{"compound": "Ti4Sb2N", "space_group": "Pbam", "method": "DFT (r2SCAN)", "cell volume per atom [A^3/atom]": 16.9}
{"compound": "CuMg₂(AsO₄)₂", "space_group": "P-1", "method": "hybrid DFT (HSE06)", "magnitude of the largest Cu magnetic moment within atomic spheres [μB]": 0.76}
{"compound": "tin sesquiselenide (Sn₂Se₃)", "space_group": "R-3m", "system": "freestanding sheet, 2-layer-thick film", "method": "r2SCAN+D3(BJ)", "cleaving energy [J/m²]": 0.35}
{"compound": "IrAt₃", "space_group": "C2/m", "method": "r2SCAN+rVV10", "occupation n_5d per Ir atom": 8.0, "mean energy of the filled iridium 5d states measured from the valence band edge [eV]": -2.43, "occupation n_6p per At atom": 5.0, "mean energy of the filled astatine 6p states measured from the valence band edge [eV]": -2.82}
{"compound": "Al₂S₂Te", "space_group": "I4₁md", "system": "constrained to the Ga₂S₂Te lattice", "method": "r2SCAN0", "calculated energy band gap [eV]": 4.53}
{"compound": "CaGeS₂", "space_group": "Pmc2₁", "method": "DFT (r2SCAN)", "non-SOC r2SCAN band gap [eV]": 0.84}
{"compound": "lutetium niobate (LuNbO₄)", "space_group": "P2/c", "method": "DFT (r2SCAN)", "rms displacement of O along the a axis at 298 K [angstrom]": 0.076, "rms displacement of O along the b axis at 298 K [angstrom]": 0.077, "u_rms,∥c(O, 298 K) [angstrom]": 0.079}
{"compound": "Ca₂PdAl₁₂", "space_group": "P4/nbm", "method": "DFT (r2SCAN)", "R(450 nm) [%]": 66, "R(550 nm) [%]": 62, "R(633 nm) [%]": 59, "R(650 nm) [%]": 58}